| Crystal | Symmetry | System | Method | Remark | Result | experimental value |
|---|---|---|---|---|---|---|
| hexagonal InZn2N | P63/mmc, No. 194 | - | DFT-PBEsol | without LO-TO splitting | maximum zone-center phonon frequency (no LO-TO splitting) 332 cm⁻¹ | - |
| orthorhombic Cs2Te2 | Pbam, No. 55 | I_Te center | r²SCAN+rVV10 with HSE06 band edges | - | (+/0) CTL above the VBM 0.58 eV; (+/0) CTL below the CBM 1.25 eV; (0/-) CTL above the VBM 0.90 eV; (0/-) CTL below the CBM 0.93 eV | - |
| orthorhombic ZrPbF6 | Cmme, No. 67 | - | DFT-r2SCAN | - | E_hull 0.0 meV/atom; cohesive energy of the solid 5.25 eV per atom; ρ 6.07 g cm⁻³; DFT+SOC formation energy -3.476 eV per atom | density 5.9 g/cm³ |
| LaSbO3 | R3m | - | DFT-r2SCAN | - | E_hull 122 meV/atom; cohesive energy of the solid 5.53 eV per atom; ρ 4.95 g cm⁻³; DFT+SOC formation energy -2.525 eV per atom | - |
| monoclinic C4H11NO2 | P21/c, No. 14 | - | rVV10 | - | lowest q = 0 optical phonon frequency ν_opt (minus sign if imaginary) 54.31 cm⁻¹ | - |
| triclinic Mo3MgK4O12 | P-1, No. 2 | - | DFT-r2SCAN | - | ρ 3.14 g cm⁻³; formation energy with respect to competing phases 2 meV/atom; cohesive energy of the solid 5.16 eV per atom | - |
| Cu12Zn3Ge | P4/mmm | - | DFT-r2SCAN | - | average net Bader charge per Cu atom -0.05 e; average net Bader charge per Zn atom 0.23 e; average net Bader charge per Ge atom -0.10 e | - |
| rhombohedral Al3LiCs2F12 | R-3m, No. 166 | mobile holes (h⁺) | r²SCAN with spin–orbit coupling | The holes are so heavy that they may hop rather than move in bands, which the calculation assumes | thermopower at 300 K for a doping level of 1e+18 cm⁻³ 833 uV/K; thermopower at 300 K for a doping level of 1e+19 cm⁻³ 635 uV/K; thermopower at 300 K for a doping level of 1e+20 cm⁻³ 436 uV/K; thermopower at 300 K for a doping level of 1e+21 cm⁻³ 238 uV/K | - |
| Mg4BiAsN6 | Cm | on the lattice of Mg4BiSbN6 | B3LYP | - | calculated lowest direct band-gap energy E_dir 2.604 eV | - |
| orthorhombic La3P2O | Pnma, No. 62 | - | DFT-r2SCAN | - | product of resistivity and electron mean free path along the least favourable axis 68.0 ×10⁻¹⁶ Ω m² | - |
| trigonal Bi4Y2S9 | P-3c1, No. 165 | - | r²SCAN shifted to the HSE06 gap with spin–orbit coupling | - | calculated absorption onset relative to the band gap 0.52 eV; lowest photon energy with direct absorption coefficient α_dir ≥ 10 μm⁻¹ 2.08 eV; coefficient of direct absorption for 589 nm light 11 per μm; ideal solar cell efficiency η (thickness L = 0.5 μm, direct absorption) 19.8 % | - |
| monoclinic Ba9B60O20 | P21, No. 4 | - | DFT-r2SCAN | - | net magnetic moment μ 0.00 Bohr magnetons per atom | - |